Calculated properties

[r2SCAN+U] strontium calcium cobalt fluoride (SrCaCoF7) (Pnma): first-neighbor distance r(Co–F) = 1.84 Å, first-neighbor distance r(Ca–F) = 2.26 Å, first-neighbor distance r(Sr–F) = 2.42 Å
[r2SCAN+U] alluaudite-type NaCo3H2As3O12: first-neighbor distance r(H–O) = 1.08 Å, first-neighbor distance r(As–O) = 1.67 Å, first-neighbor distance r(Co–O) = 2.07 Å, first-neighbor distance r(Na–O) = 2.32 Å
[r2SCAN+rVV10] CsTmBeSe3 (P21/m): first-neighbor distance r(Be–Se) = 2.20 Å, first-neighbor distance r(Tm–Se) = 2.77 Å, first-neighbor distance r(Cs–Se) = 3.56 Å
[r²SCAN] platinum copper boride (Pt5Cu5B2) (F-43m): first-neighbor distance r(Pt–B) = 2.16 Å, shortest Cu–Cu bond length = 2.49 Å
[r²SCAN] La2Ni3Ru (R-3m): shortest Ni–Ni bond length = 2.57 Å, first-neighbor distance r(Ni–Ru) = 2.65 Å, first-neighbor distance r(La–Ru) = 3.02 Å
[r2SCAN+rVV10] cadmium indium chloride (CdInCl3) (Pnma): first-neighbor distance r(Cd–Cl) = 2.55 Å, first-neighbor distance r(In–Cl) = 3.10 Å
[r2SCAN+U] SrCoAsO5H (P2_12_12_1): first-neighbor distance r(H–O) = 0.97 Å, first-neighbor distance r(As–O) = 1.69 Å, first-neighbor distance r(Co–O) = 1.97 Å, first-neighbor distance r(Sr–O) = 2.48 Å
[r²SCAN] La-Ga-Al compound La2Ga2Al (C2/m): first-neighbor distance r(Ga–Al) = 2.64 Å, first-neighbor distance r(La–Ga) = 3.19 Å
[r2SCAN+rVV10] strontium iridium tin nitride (Sr5IrSnN2) (P4/mmm): first-neighbor distance r(Ir–N) = 1.93 Å, first-neighbor distance r(Sr–N) = 2.53 Å, first-neighbor distance r(Sr–Sn) = 3.66 Å
[r2SCAN+U+rVV10] cesium vanadium bromide (CsV3Br12) (R3c): first-neighbor distance r(V–Br) = 2.30 Å, first-neighbor distance r(Cs–Br) = 3.63 Å
[r²SCAN] Ag2SiS3 (Cc): first-neighbor distance r(Si–S) = 2.07 Å, first-neighbor distance r(Ag–S) = 2.51 Å
[r2SCAN+U] Cu2YbSr2O4Cl2 (I4/mmm): first-neighbor distance r(Cu–O) = 1.97 Å, first-neighbor distance r(Yb–O) = 2.46 Å, first-neighbor distance r(Sr–O) = 2.63 Å, first-neighbor distance r(Cu–Cl) = 2.98 Å
[r2SCAN+U] copper magnesium chromium oxide (CuMg30CrO32) (P4/mmm): first-neighbor distance r(Cr–O) = 1.97 Å, first-neighbor distance r(Mg–O) = 2.01 Å, first-neighbor distance r(Cu–O) = 2.19 Å
[r²SCAN] Ba-Pt-Cu-Sn compound Ba2Pt4CuSn3 (P-4m2): first-neighbor distance r(Pt–Cu) = 2.68 Å, first-neighbor distance r(Pt–Sn) = 2.68 Å, first-neighbor distance r(Ba–Cu) = 3.51 Å
[r2SCAN+U] Mg2Mn3O8 (C2/m): first-neighbor distance r(Mn–O) = 1.84 Å, first-neighbor distance r(Mg–O) = 2.03 Å
[r2SCAN+rVV10] C10H10Br2N6O2Zn (P2_1/m): first-neighbor distance r(N–H) = 1.01 Å, first-neighbor distance r(C–H) = 1.08 Å, first-neighbor distance r(C–O) = 1.24 Å, first-neighbor distance r(C–N) = 1.33 Å, first-neighbor distance r(Zn–N) = 2.07 Å, first-neighbor distance r(Zn–Br) = 2.33 Å
[r2SCAN+rVV10] AuSbTe (P2_1/c): first-neighbor distance r(Au–Sb) = 2.68 Å, first-neighbor distance r(Au–Te) = 2.74 Å
[r2SCAN+rVV10] potassium actinium indium sulfide (K3Ac2InS6) (C2/m): first-neighbor distance r(In–S) = 2.72 Å, first-neighbor distance r(Ac–S) = 2.98 Å, first-neighbor distance r(K–S) = 3.16 Å
[r2SCAN+rVV10] SnHgAg2TeS3 (Cm): first-neighbor distance r(Sn–S) = 2.41 Å, first-neighbor distance r(Ag–S) = 2.51 Å, first-neighbor distance r(Hg–S) = 2.61 Å, first-neighbor distance r(Hg–Te) = 2.75 Å
[r²SCAN] Sr-Mg compound Sr5Mg (P4/mmm): first-neighbor distance r(Sr–Mg) = 3.64 Å, shortest Sr–Sr bond length = 4.09 Å
[r²SCAN] La-Mg-In compound La4Mg3In (R-3m): first-neighbor distance r(La–Mg) = 3.38 Å, first-neighbor distance r(La–In) = 3.43 Å
[r²SCAN] AlB2-type ytterbium diboride: shortest B–B bond length = 1.87 Å, first-neighbor distance r(Yb–B) = 2.67 Å
[r²SCAN] V4FeRu5 (P4/mmm): first-neighbor distance r(V–Ru) = 2.53 Å, first-neighbor distance r(Fe–Ru) = 2.61 Å
[r²SCAN] Sm-Au-Al compound SmAuAl (Pnma): first-neighbor distance r(Au–Al) = 2.64 Å, first-neighbor distance r(Sm–Au) = 3.08 Å
[r²SCAN] holmium manganese germanide (HoMn2Ge2) (I4/mmm): shortest Ge–Ge bond length = 2.50 Å, first-neighbor distance r(Mn–Ge) = 2.50 Å, first-neighbor distance r(Ho–Ge) = 3.13 Å
[r2SCAN+U] thallium iron chromium fluoride (TlFeCrF6) (Cc): first-neighbor distance r(Cr–F) = 1.91 Å, first-neighbor distance r(Fe–F) = 2.05 Å, first-neighbor distance r(Tl–F) = 2.77 Å
[r²SCAN] K2(HCO3)F·H2O (P2_1/m): first-neighbor distance r(H–O) = 0.98 Å, first-neighbor distance r(C–O) = 1.25 Å, first-neighbor distance r(H–F) = 1.52 Å, first-neighbor distance r(K–F) = 2.68 Å
[r²SCAN] K2NiF4-type Ba2RuO4 (I4/mmm): first-neighbor distance r(Ru–O) = 2.00 Å, first-neighbor distance r(Ba–O) = 2.70 Å
[r²SCAN] gadolinium disilicate (Gd2Si2O7) (P2_1/c): first-neighbor distance r(Si–O) = 1.62 Å, first-neighbor distance r(Gd–O) = 2.29 Å
[r²SCAN] Nb-Ru-Zn compound NbRu2Zn (Fm-3m): first-neighbor distance r(Nb–Ru) = 2.66 Å, first-neighbor distance r(Ru–Zn) = 2.66 Å
[r2SCAN+rVV10] C20H20N4O18Tb2 (P-1): first-neighbor distance r(H–O) = 0.97 Å, first-neighbor distance r(N–H) = 1.03 Å, first-neighbor distance r(H–C) = 1.08 Å, first-neighbor distance r(C–O) = 1.25 Å, first-neighbor distance r(N–C) = 1.32 Å, shortest C–C bond length = 1.38 Å
[r²SCAN] PuSeS (P2_1/c): shortest Se–Se bond length = 2.54 Å, first-neighbor distance r(Pu–S) = 2.86 Å